Calculated properties

In3AlP3Sb (space group R3m) by r2SCAN → volume of the unit cell (hexagonal axes) 637.0 Å³, number of formula units Z 3
Mg4SnSiO8 (space group F-43m) by SCAN → conventional cell volume 576.7 Å³, number of atoms in the cell 56
GaInY₂Se₆ (space group P-3m1, trigonal) by optB88-vdW → unit cell volume 298.5 Å³, number of formula units Z 1
Ga₂AuAgSe₄ (space group I-4, tetragonal) by SevenNet-l3i5 (machine-learned potential) → volume of the conventional unit cell 412.8 Å³, number of atoms in the cell 16
Sn2ZnO3 (space group C2/m) by PBEsol → volume of the unit cell 381.5 Å³, number of formula units Z 4
AgTi8O12(SO4)7 (space group P1) by r2SCAN → unit-cell volume (56 atoms) 747.0 Å³
NbTaHf₂Ge₂ (space group P-4m2, tetragonal) by PBEsol → unit-cell volume 107.2 Å³, number of atoms in the cell 6
ZnSe (space group P4₂/mnm, tetragonal) by PET-OMat-S (machine-learned potential) → unit cell volume 199.0 Å³, number of atoms in the cell 8, volume per atom 24.87 Å³
CoNi3Pd2 (space group P2/m) by SevenNet-l3i5 (machine-learned potential) → unit cell volume 75.25 Å³, number of formula units Z 1, volume per atom 12.54 Å³
Hg₃Mg₄O₇ (space group I4/mmm, tetragonal) by PBEsol → cell volume V 334.4 Å³, number of formula units Z 2
InFeCu₂Se₄ (space group P-4m2, tetragonal) by r2SCAN → unit cell volume 182.2 Å³, number of formula units Z 1
PbPdHf (space group P4mm, tetragonal) by r²SCAN+rVV10 → cell volume (18 atoms) 392.9 Å³
RaSiCl₆ (space group R-3, rhombohedral) by r2SCAN → volume of the unit cell (hexagonal axes, 24 atoms) 596.4 Å³, volume per atom 24.85 Å³
NbTa₂VN₄ (space group P3m1, trigonal) by r2SCAN → unit-cell volume 99.10 Å³, number of atoms in the cell 8
θ-Al₂O₃ by r2SCAN → conventional cell volume 187.4 Å³, number of formula units Z 4
cubic perovskite CrLaO₃ by AM05 (remark: not the ground state) → conventional cell volume (Z = 1) 57.21 Å³
MgCsCl₃ (space group P6₃/mmc, hexagonal) by PBEsol → volume of the unit cell (10 atoms) 274.8 Å³, volume per atom 27.48 Å³
CSi₄ (space group I-4m2, tetragonal) by HSE06 → cell volume V (20 atoms) 313.5 Å³
SrTi4O9 (space group P4/n) by HSE06 → cell volume V 389.8 Å³, number of atoms in the cell 28
AlBP₂ (space group P-3m1, trigonal) by r²SCAN+rVV10 → volume of the conventional unit cell 110.5 Å³, number of formula units Z 2
SrMg₂ (space group Fd-3m, cubic) by SevenNet-l3i5 (machine-learned potential) → cell volume (Z = 8) 751.6 Å³, volume per atom 31.32 Å³
Sr₂CaPBi (space group P4/mmm, tetragonal) by PET-OMAD-S (machine-learned potential) → conventional cell volume (5 atoms) 174.3 Å³
Pd₄Pt₂Ge₂Si (space group Pm, monoclinic) by PET-OMat-S (machine-learned potential) → volume of the conventional unit cell (Z = 1) 137.7 Å³
Sr3Zn6Sb5As (space group P31m) by PBEsol → unit cell volume (Z = 1) 385.1 Å³, volume per atom 25.67 Å³